Al4Ni3Co3Ta2 (I4/mmm, no. 139) was studied in MACE-MPA-0 (machine-learned potential), where its cell volume equals 303.3 Å³, its number of atoms in the cell equals 24 and its volume per atom equals 12.64 Å³. Nb4TiC4 (I4/m, no. 87) was studied in MACE-MPA-0 (machine-learned potential), where its cell volume (Z = 2) equals 220.9 Å³. Within HSEsol, Sn2P2Se6 (P21/c, no. 14) is found to have a unit cell volume of 504.4 Å³ and a number of atoms in the cell of 20. chalcopyrite InLiSe2 was studied in HSE06, where its cell volume V equals 421.1 Å³ and its number of formula units Z equals 4. Within r2SCAN+D3(BJ)-ATM, Au2RbKCs2P2 (Pm, no. 6) is found to have a cell volume V of 254.0 Å³, a number of formula units Z of 1 and a volume per atom of 31.75 Å³. Within PBEsol, face-centered cubic Mg is found to have a volume of the conventional unit cell (4 atoms) of 90.61 Å³. NiFeB (Ima2, no. 46) was studied in PBEsol, where its unit-cell volume (12 atoms) equals 104.4 Å³ and its volume per atom equals 8.698 Å³. Within PBEsol, Cu2Mg2Ba3As4 (P-3m1, no. 164) is found to have a cell volume V (Z = 1) of 276.5 Å³ and a volume per atom of 25.14 Å³. Within PBEsol, TaNi4 (I4/m) is found to have a unit cell volume (Z = 2) of 116.2 Å³. Cu2MgGeSe3Te (Cm, no. 8) was studied in HSE06, where its unit cell volume (16 atoms) equals 388.0 Å³. Within PBEsol, PbSi3 (P2/m, no. 10) is found to have a volume of the unit cell (Z = 2) of 191.7 Å³. Within r2SCAN, Ti4NSe5 (C2/m) is found to have a volume of the conventional unit cell (Z = 2) of 366.6 Å³.